[r²SCAN+rVV10] Zn3BeTe4 [P3m1]: density ρ = 5.56 g/cm^3, E_compound − E_competing phases = 27 meV atom⁻¹, cohesive energy per atom = 2.86 eV atom⁻¹
[r2SCAN] Sc2Ti2O7 [Fd-3m]: density ρ = 4.20 g/cm^3, cohesive energy per atom = 6.88 eV atom⁻¹
[r2SCAN] RbScO2 [P63/mmc]: density ρ = 4.61 g/cm^3, E_compound − E_competing phases = -25 meV atom⁻¹, cohesive energy per atom = 5.54 eV atom⁻¹
[r2SCAN] Fe2Co3 [I4/mmm]: density ρ = 8.48 g/cm^3, E_compound − E_competing phases = 0 meV atom⁻¹, cohesive energy per atom = 4.88 eV atom⁻¹, density of states at the Fermi energy = 0.42 per eV per atom
[PBEsol] Ga2Ge7 [Pmma]: density ρ = 5.49 g/cm^3, density of states at the Fermi energy = 0.11 per eV per atom
[r²SCAN+U] Zn2GaMoO5 [P63/mmc]: density ρ = 6.03 g/cm^3, E_compound − E_competing phases = 18 meV atom⁻¹
[r2SCAN] Mn2Au3 [P4132]: density ρ = 14.14 g/cm^3, E_compound − E_competing phases = 160 meV atom⁻¹, cohesive energy per atom = 3.51 eV atom⁻¹, density of states at the Fermi energy = 0.43 per eV per atom
[r²SCAN+rVV10] amorphous Hf66Al34 oxide (remark: a learned potential made the glass): density ρ = 7.755 g/cm^3, elastic modulus (E) = 154.758 GPa, mean cationic coordination number ⟨CN⟩ = 5.839, average nearest-neighbor bond length = 2.026 Å, energy of formation = -3.563 eV atom⁻¹
[r2SCAN] NaY2RuO6 [P21/c]: density ρ = 5.45 g/cm^3, E_compound − E_competing phases = 12 meV atom⁻¹, cohesive energy per atom = 5.92 eV atom⁻¹
[r²SCAN+rVV10] amorphous Si87B13 oxynitride with 79% N (remark: a learned potential made the glass): density ρ = 2.915 g/cm^3, elastic modulus (E) = 227.603 GPa, mean cationic coordination number ⟨CN⟩ = 3.911, average nearest-neighbor bond length = 1.697 Å, energy of formation = -1.369 eV atom⁻¹
[r2SCAN] Ba4SrPt [Cmcm] (remark: elastically unstable): density ρ = 4.20 g/cm^3
[r²SCAN+rVV10] amorphous Al56Si26Zn18 oxide (remark: a learned potential made the glass): density ρ = 3.247 g/cm^3, elastic modulus (E) = 113.770 GPa, mean cationic coordination number ⟨CN⟩ = 4.340, average nearest-neighbor bond length = 1.797 Å, energy of formation = -2.893 eV atom⁻¹